GaAlAsP₃ (P3m1, no. 156) / DFT (PBEsol) / volume of the conventional unit cell 124.0 Å³ / number of formula units Z 1
Ca₄Pt₃ intermetallic (R3̄m, no. 166) / DFT (PBEsol) / volume of the conventional unit cell (hexagonal axes, Z = 3) 484.7 Å³
hafnium tin oxide HfSnO₄ (C2/m, no. 12) / r2SCAN meta-GGA / volume of the conventional unit cell (Z = 4) 330.4 Å³
NaPN2 (Fd-3m) / r2SCAN meta-GGA / volume of the conventional unit cell (32 atoms) 395.3 Å³